When cubic Mn<sub>3</sub>Ge (Fm-3m) is calculated with r2SCAN+rVV10 (remark: doubtful: the cells may be in different spin or electronic states, so their differences needn't come from the stated change), the cell volume V is 220.0 Å³ and the number of formula units Z is 4.
We ran PET-OMat-S (machine-learned potential) on TaWN2 (P3m1) and found that its conventional cell volume is 50.28 Å³ and its number of atoms in the cell is 4.